Calculated properties

Q: What does PBE+D3(BJ) give for trigonal Sb6TeSe5 [P3m1, trigonal]?
A: The unit-cell volume (12 atoms) is 329.4 Å³.

Task: estimate the r2SCAN result for hexagonal ordered In0.4Al0.6N [P6_3/mmc, hexagonal].
Answer: unit-cell volume 291.8 Å³ and number of atoms in the cell 20

Task: estimate the rigid-ion Morse (force field) result for monoclinic TiSc4O8 [C2/m, monoclinic] (remark: doubtful: it relaxed to a cell whose proportions differ from the given one's by over 8%).
Answer: volume of the unit cell 345.5 Å³ and number of atoms in the cell 26

Task: estimate the r2SCAN result for hexagonal Zr2As [P-62m, hexagonal].
Answer: conventional cell volume 179.0 Å³ and number of formula units Z 3

Task: estimate the r2SCAN result for CaCo2Sn2 [I4/mmm].
Answer: cell volume 197.3 Å³ and number of atoms in the cell 10

Q: What does LAK give for monoclinic ordered AlP0.75Sb0.25 [Cm, monoclinic]?
A: The unit-cell volume (16 atoms) is 367.2 Å³.

Q: What does SevenNet-0 (machine-learned potential) give for rhombohedral RbO3Cl [R3m, rhombohedral]?
A: The unit cell volume (hexagonal axes, 15 atoms) is 292.8 Å³.

Task: estimate the PET-MAD-S 1.6 (machine-learned potential) result for monoclinic ordered In0.5Ga0.5P0.75Sb0.25 [Pm, monoclinic].
Answer: volume of the unit cell (8 atoms) 198.7 Å³

Q: What does PET-OMAD-S+D3(BJ) (machine-learned potential) give for HgBr2 [R-3m]?
A: The volume of the unit cell (hexagonal axes, 9 atoms) is 245.9 Å³ and the volume per atom is 27.32 Å³.

Q: What does r2SCAN give for cubic AlSc2Mg [Fm-3m, cubic]?
A: The cell volume V is 332.7 Å³ and the number of formula units Z is 4.

Task: estimate the PBE result for anatase TiO2 [I4_1/amd, tetragonal].
Answer: unit cell volume 140.0 Å³ and number of atoms in the cell 12

Task: estimate the HSE06 result for BiIn(BO3)2 [C2].
Answer: cell volume 314.2 Å³, number of atoms in the cell 20 and volume per atom 15.71 Å³

Q: What does SevenNet-l3i5 (machine-learned potential) give for tetragonal ordered Ga0.2In0.8N [I4/m, tetragonal]?
A: The volume of the conventional unit cell is 248.5 Å³ and the number of atoms in the cell is 20.

Task: estimate the r2SCAN result for orthorhombic Ca2CdPBi [Cmc2_1, orthorhombic].
Answer: cell volume (Z = 4) 542.8 Å³ and volume per atom 27.14 Å³

Q: What does r2SCAN+rVV10 give for tetragonal AgCu3Tl4S4 [I-42m, tetragonal]?
A: The conventional cell volume (24 atoms) is 507.4 Å³.

Q: What does r2SCAN give for orthorhombic Pt5V [Cmmm, orthorhombic]?
A: The unit-cell volume is 179.2 Å³, the number of atoms in the cell is 12 and the volume per atom is 14.93 Å³.

Q: What does PET-OMAD-S (machine-learned potential) give for tetragonal LiBGeO4 [I-4, tetragonal]?
A: The cell volume V (Z = 2) is 140.4 Å³ and the volume per atom is 10.03 Å³.

Task: estimate the r2SCAN+rVV10 result for triclinic C10H8CoN2O6V2 [P-1, triclinic].
Answer: volume of the conventional unit cell 636.3 Å³, number of formula units Z 2 and volume per atom 10.97 Å³

Task: estimate the MACE-MPA-0 (machine-learned potential) result for tetragonal Pt3HfMg2 [P4/mmm, tetragonal].
Answer: unit-cell volume (6 atoms) 101.8 Å³

Q: What does PBEsol give for tetragonal Sn4TiO6 [P-42_1c, tetragonal]?
A: The volume of the unit cell is 861.5 Å³, the number of atoms in the cell is 44 and the volume per atom is 19.58 Å³.

Q: What does r2SCAN give for tetragonal ordered Sc0.8In0.2N [I4/m, tetragonal]?
A: The unit cell volume (20 atoms) is 232.6 Å³ and the volume per atom is 11.63 Å³.

Q: What does mBEEF give for orthorhombic HgMg3TeSe3 [Imm2, orthorhombic]?
A: The unit cell volume is 916.0 Å³ and the number of formula units Z is 4.

Q: What does PBEsol give for rhombohedral In [R-3m, rhombohedral]?
A: The unit cell volume (hexagonal axes, 36 atoms) is 1138 Å³ and the volume per atom is 31.60 Å³.

Task: estimate the r2SCAN+rVV10 result for hexagonal CdCuSi3As5 [P6_3/mmc, hexagonal].
Answer: unit cell volume 412.2 Å³, number of atoms in the cell 20 and volume per atom 20.61 Å³

Q: What does r2SCAN give for monoclinic V2Nb4B6C3 [C2/m, monoclinic]?
A: The unit cell volume is 286.5 Å³ and the number of atoms in the cell is 30.

Q: What does r2SCAN+U+rVV10 give for MgNi2Cl6 [C2/m]?
A: The volume of the unit cell (18 atoms) is 371.7 Å³.

Q: What does r2SCAN give for orthorhombic IrZn7Cr [Imm2, orthorhombic]?
A: The unit cell volume is 252.7 Å³ and the number of atoms in the cell is 18.

Q: What does PBE give for NaCl-type SnSe?
A: The volume of the conventional unit cell is 221.3 Å³ and the number of atoms in the cell is 8.

Q: What does LDA give for InGaSe2 [P3m1]?
A: The cell volume is 206.8 Å³, the number of formula units Z is 2 and the volume per atom is 25.85 Å³.

Task: estimate the PBE result for kieserite-type MgH2SeO5 [C2/c, monoclinic].
Answer: cell volume V (36 atoms) 405.0 Å³

Task: estimate the r2SCAN result for hexagonal TaZrAs2 [P-6m2, hexagonal].
Answer: conventional cell volume 153.3 Å³, number of formula units Z 2 and volume per atom 19.16 Å³

Q: What does r2SCAN+rVV10 give for orthorhombic Bi2Sn2Ca5 [Cmce, orthorhombic]?
A: The unit cell volume is 1133 Å³ and the number of formula units Z is 4.